First-principles data

[EAM (force field)] PtNi2Zr5 (space group P-4m2, no. 115): conventional cell volume = 151.2 Å³, number of formula units Z = 1
[PET-OMat-S+D3(BJ) (machine-learned potential)] GaInAlAs3 (space group P1, no. 1): unit-cell volume = 295.0 Å³, number of atoms in the cell = 12
[DFT (PBEsol)] ScCuOSe (space group R-3m): volume of the conventional unit cell (hexagonal axes) = 349.0 Å³, number of atoms in the cell = 24
[DFT (PBEsol)] ZnO (space group F-43m): volume of the conventional unit cell (Z = 4) = 94.27 Å³, volume per atom = 11.78 Å³
[DFT (PBEsol)] MgNa2SiTe4 (space group I-4, no. 82): unit cell volume = 526.7 Å³, number of formula units Z = 2, volume per atom = 32.92 Å³
[SevenNet-l3i5 (machine-learned potential)] ZnRuZrMg (space group F-43m, no. 216): unit cell volume = 273.3 Å³, number of formula units Z = 4
[SevenNet-0 (machine-learned potential)] Cd6Se5Te (space group P3m1, no. 156): unit cell volume (12 atoms) = 371.4 Å³
[r²SCAN+rVV10] CeMo2O8 (space group P-3m1): conventional cell volume = 165.2 Å³, number of formula units Z = 1
[r2SCAN meta-GGA] B1 TiC: unit cell volume = 81.36 Å³, number of formula units Z = 4, volume per atom = 10.17 Å³
[r2SCAN meta-GGA] Nb4TiS8 (space group P63/mmc, no. 194): cell volume (26 atoms) = 476.1 Å³
[r²SCAN+rVV10] HgIn2O4 (space group Fd-3m): unit-cell volume (56 atoms) = 790.7 Å³
[r2SCAN meta-GGA] Zr8Ni (space group I4/mmm): volume of the conventional unit cell (18 atoms) = 385.3 Å³, volume per atom = 21.40 Å³
[r²SCAN+rVV10] CaBrCl (space group Pca21, no. 29): cell volume = 328.4 Å³, number of formula units Z = 4, volume per atom = 27.37 Å³
[r2SCAN meta-GGA] Ru2MgSrO8 (space group P-3m1, no. 164): unit cell volume = 189.8 Å³, number of formula units Z = 1
[GFN1-xTB (tight binding)] SiC (space group Imm2, no. 44): cell volume (Z = 10) = 233.2 Å³
[DFT (PBEsol)] GaAgSr2 (space group Fm-3m, no. 225): unit-cell volume = 451.5 Å³, number of formula units Z = 4, volume per atom = 28.22 Å³
[r2SCAN meta-GGA] Sc3K2Te6 (space group C2/m, no. 12): cell volume V = 759.7 Å³, number of formula units Z = 2, volume per atom = 34.53 Å³
[PBEsol+D3] Al2SSe2 (space group Imm2): cell volume = 229.6 Å³, number of formula units Z = 2, volume per atom = 22.96 Å³
[PET-OMat-S+D3(BJ) (machine-learned potential)] zincblende CdSe (space group F-43m, no. 216): volume of the conventional unit cell = 229.6 Å³, number of atoms in the cell = 8, volume per atom = 28.70 Å³
[DFT-LDA] Ag2ZnSiS4 (space group Fmm2, no. 42): unit cell volume = 624.5 Å³, number of atoms in the cell = 32
[r²SCAN+SOC] Cu2Ti2GeSiSb2 (space group P-4m2, no. 115): unit cell volume = 135.3 Å³, number of formula units Z = 1
[DFT (PBE)] B2 CoHf (space group Pm-3m, no. 221) (remark: not the ground state): volume of the unit cell (Z = 1) = 31.71 Å³, volume per atom = 15.86 Å³
[r²SCAN+U] FeF3 (space group P-62c): unit cell volume (Z = 2) = 96.08 Å³, volume per atom = 12.01 Å³
[r²SCAN+rVV10] BiAgSCl2 (space group Cmcm, no. 63): cell volume = 473.8 Å³, number of atoms in the cell = 20